DFT results

In₃Ga₂Al₂As₇ (space group R3m)
functional: LDA
unit-cell volume (hexagonal axes, 42 atoms): 1039 Å³
volume per atom: 24.74 Å³